Calculated properties

Bi2AlZr3Hf3 (space group P-62m) by r2SCAN => calculated band gap in the presence of spin-orbit coupling 0.00 eV
Ti4C3O (space group R-3m) by r2SCAN => TCR at 300 K 0.46 % per K, volume resistivity at 77 K 2.3 μΩ·cm, lowest 8 nm nanowire resistivity among the three axes at 300 K 46 μΩ·cm, current-weighted electron mean free path at 300 K 4.9 nm, Drude relaxation time at 300 K 8.9 fs, Wiedemann–Franz estimate of κe at T = 300 K 19 W m⁻¹ K⁻¹
K3ScBr6 (space group C2/m) by r2SCAN+D3(BJ)-ATM (remark: doubtful) => hole conductivity effective mass (directional harmonic mean) 5.208 mₑ
Sc4Sb2PS (space group P2/m) by r2SCAN => calculated band gap in the presence of spin-orbit coupling 0.00 eV
tetragonal CuGaTe2 (103)/cubic Si (100) interface by r2SCAN+rVV10 => minimum distance across the interface d_min 2.32 Å, interface dipole 0.454 eV
Al4BaS7 (space group Pmn21), Si_Al, site 4b at 0.12 0.67 0.4 by r2SCAN with HSE06 band edges => ZPL energy for hole capture by the 0 charge state 2.97 eV, E_rel (h⁺ capture at q = 0) 1.46 eV, ⟨ħω⟩ (h⁺ capture, initial q = 0) 29 meV, lower limit on the Huang–Rhys factor for hole capture by a center of charge 0 50.3, ΔEb (classical, nonradiative hole capture, q = 0) 0.39 eV, luminescence band maximum for radiative capture of a hole by the defect with charge 0 1.51 eV
melt-quenched amorphous Ta0.5Si0.43Ti0.07O2.25 by r2SCAN+rVV10 (remark: a learned potential made the glass) => mass density 5.17 g/cc
orthorhombic ZrSi (010)/rhombohedral Ga2O3 (10-11) interface by r2SCAN+rVV10 (remark: this method failed a lab check: work of separation) => interfacial work of separation 1.66 J/m2
PtGe on AlN (0001) by r2SCAN with HSE06 band edges (remark: this method failed its lab check) => n-type Schottky barrier height 2.90 eV, p-type Schottky barrier height 2.71 eV
Bi2Mg6PN (space group Fm-3m) by HSE06 => calculated bandgap energy 1.0 eV
ZrP2S7 (space group Fddd) by r2SCAN+rVV10 => Zr 4d PDOS per atom integrated over occupied states 2.6, P 3p PDOS per atom integrated over occupied states 2.8, S 3p PDOS per atom integrated over occupied states 4.5, S 3p-band center vs. VBM (occupied states) -2.56 eV
Tl2Al2Sb2O7 (space group P-3m1) by HSE06 => calculated minimum direct energy gap 4.12 eV, calculated band gap in the presence of spin-orbit coupling 4.00 eV, calculated minimum vertical band gap in the presence of SOC 4.05 eV